Simulation summary

| Formula | Symmetry | Theory | ΔH_f [eV/atom] |
|---|---|---|---|
| HfMoN2 | Pnma, No. 62 | DFT-r2SCAN | -1.3 |